DFT results

CsZnCmS3 [Cmcm]
functional: r2SCAN+rVV10
mean Bader charge (Cs): 0.83 e
mean Bader charge (Zn): 0.86 e
mean Bader charge (Cm): 1.84 e
mean Bader charge (S): -1.18 e

Tl3Bi3UTe8 [R-3m]
functional: r2SCAN+rVV10
mean Bader charge (Tl): 0.46 e
mean Bader charge (Bi): 0.84 e
mean Bader charge (U): 1.79 e
mean Bader charge (Te): -0.71 e